Calculated properties

r²SCAN+rVV10 run on scandium palladium sulfide Sc₂PdS (Cmcm, orthorhombic) finished: G-modulus = 48 GPa, Young's modulus = 125 GPa
r²SCAN+rVV10 run on L-antimony(III) oxide fluoride (Pnma, orthorhombic) finished: G-modulus = 21.6 GPa, Young's modulus = 53.5 GPa, Poisson ratio (ν) = 0.24, theoretical density = 5.38 g/cm3, bulk modulus = 29.5 GPa, A^U = 1.7
r2SCAN meta-GGA run on BaNbReO7 (R-3) finished: G-modulus = 24 GPa, Young's modulus = 64 GPa
r2SCAN meta-GGA run on Ba₄AuIn₃ intermetallic (P4/mmm, tetragonal) finished: G-modulus = 14.2 GPa, Young's modulus = 35.9 GPa, Poisson ratio (ν) = 0.26, theoretical density = 6.13 g/cm3, bulk modulus = 25.3 GPa, A^U = 0.50